Calculated properties

crystal & symmetry & theory & result \\
\hline
Fe6InSb & P4/mmm & GGA-PBEsol & unit cell volume (Z = 1) 104.8 Å³ \\
Sb2TeSeBr2 & Pm & optB86b-vdW & unit-cell volume (6 atoms) 188.7 Å³ \\